A (110)-oriented surface of ordered SrTe0.2Se0.8 (I4/m) (a half layer of SrTe termination above SrSe) was studied in r2SCAN+rVV10, where its surface energy equals 0.71 J/m².